First-principles data

Formula	Space group	Theory	Result
Pb4TeSe3	Pm-3m, no. 221	PBE	volume of the conventional unit cell 252.3 Å³; number of formula units Z 1
CuIn2Se3I	Cm, no. 8	HSE06+D3	volume of the conventional unit cell (Z = 2) 383.6 Å³
ZrTi2	P-6m2, no. 187	r2SCAN	volume of the conventional unit cell (Z = 1) 56.82 Å³
CuAlSe2	P3m1, no. 156	r2SCAN+SOC	volume of the conventional unit cell (Z = 1) 87.52 Å³; volume per atom 21.88 Å³